r²SCAN+U gives CuMgP4O12 [C2/c] a nearest neighbours (P–O) of 1.47 Å, a nearest neighbours (Cu–O) of 1.93 Å and a nearest neighbours (Mg–O) of 2.00 Å. r2SCAN predicts that Ca2Co(CN)2 [Ibam] has a nearest neighbours (C–N) of 1.29 Å, a nearest neighbours (Co–C) of 1.90 Å and a nearest neighbours (Ca–N) of 2.38 Å. r²SCAN+rVV10 predicts that CsTmMgS3 [Cmcm] has a nearest neighbours (Mg–S) of 2.39 Å, a nearest neighbours (Tm–S) of 2.72 Å and a nearest neighbours (Cs–S) of 3.52 Å. r2SCAN predicts that TiFe6Sn6 [P6/mmm] has a nearest neighbours (Fe–Fe) of 2.66 Å, a nearest neighbours (Fe–Sn) of 2.69 Å and a nearest neighbours (Ti–Sn) of 2.85 Å.